Computed values

tetragonal ruthenium beryllium silicide RuBeSi (I4mm, #107), temperature: 300, grain: 20 by Boltzmann equation in PET-MAD, on a structure that the potential relaxed and DFT didn't (remark: without scattering by electrons) => lattice thermal conductivity along b at 300 K by the Boltzmann equation in a learned potential 15.89 W/(m K), lattice thermal conductivity along c at 300 K by the Boltzmann equation in a learned potential 19.69 W/(m K), mean lattice thermal conductivity in grains of 20 nm at 300 K by the Boltzmann equation in a learned potential 7.24 W/(m K)